DFT results

We ran DFT-LDA on AlAsO4 (Cmcm) and found that its unit-cell volume (24 atoms) is 243.5 Å³ and its volume per atom is 10.15 Å³.

We ran DFT (PBE) on CuZn₃O₄ (Pm, No. 6) and found that its unit cell volume is 98.29 Å³ and its number of formula units Z is 1.

When VTiSiC₃ (P3m1, No. 156) is calculated with PET-OMAD-S (machine-learned potential), the unit-cell volume is 69.03 Å³ and the number of formula units Z is 1.

We ran r2SCAN+rVV10 on NaKTaNbO₆ (R3, No. 146) and found that its cell volume (hexagonal axes, 30 atoms) is 373.0 Å³ and its volume per atom is 12.43 Å³.

We ran r2SCAN+rVV10 on Hg₃CdTe₄ (P4̄3m, No. 215) and found that its unit cell volume (8 atoms) is 277.8 Å³ and its volume per atom is 34.72 Å³.

When SnS (tin monosulfide) (I4/mmm, No. 139) is calculated with MACE-MPA-0 (machine-learned potential), the volume of the conventional unit cell is 225.2 Å³ and the number of atoms in the cell is 8.

When BiGeTe₃ (P3̄1m, No. 162) is calculated with r2SCAN meta-GGA, the unit cell volume is 358.9 Å³ and the number of atoms in the cell is 10.

When HgS (P63mc) is calculated with DFT (PBE), the unit cell volume (Z = 4) is 216.7 Å³ and the volume per atom is 27.09 Å³.

We ran r2SCAN+rVV10 on Ag2Pt3TiSe6 (P-3m1) and found that its volume of the conventional unit cell is 241.9 Å³ and its number of atoms in the cell is 12.

When CrMnAlSb (P2₁, No. 4) is calculated with DFT (PBE), the cell volume V (8 atoms) is 122.4 Å³ and the volume per atom is 15.30 Å³.

We ran PET-OMat-S (machine-learned potential) on Ta₄Nb₃ (I4/mmm, No. 139) and found that its unit-cell volume is 255.7 Å³ and its number of atoms in the cell is 14.

When SrAu₁₀Zn₂ (Fmmm, No. 69) is calculated with r2SCAN meta-GGA, the unit cell volume is 975.0 Å³ and the number of atoms in the cell is 52.